PBE+U run on MnN2Si [Pna21] finished: magnetic moment = 0.00 μB per formula unit
r²SCAN+rVV10 run on cubic BaSnO3 [Pm-3m] finished: magnetic moment = 0.00 μB per formula unit
r²SCAN run on Ni5SiBi [I4/mmm] (remark: the magnetic order is undecided) finished: magnetic moment = 0.64 μB per formula unit
r²SCAN run on TiRu3Sn2 [P-3m1] finished: magnetic moment = 0.00 μB per formula unit
r²SCAN+U run on KNiO2 [P212121] finished: magnetic moment = 0.00 μB per formula unit
HSE06 run on Cu2GaBSe4 [I-4] finished: magnetic moment = 0.00 μB per formula unit
r²SCAN+U run on α-FeO4S finished: magnetic moment = 0.00 μB per formula unit
r²SCAN+SOC run on B2Fe2Pd [P4/mbm] (remark: another spin order may be lower) finished: magnetic moment = 5.01 μB per formula unit
r²SCAN+U run on HfVF6 [R-3] finished: magnetic moment = 0.00 μB per formula unit
r²SCAN run on Pr2HgO2 [I4/mmm] (remark: 4f moments left out) finished: magnetic moment = 0.00 μB per formula unit
PBEsol run on InTeTh [P4/nmm] finished: magnetic moment = 0.00 μB per formula unit
r²SCAN+U run on Mg2MnO3 [P-3m1] finished: magnetic moment = 0.00 μB per formula unit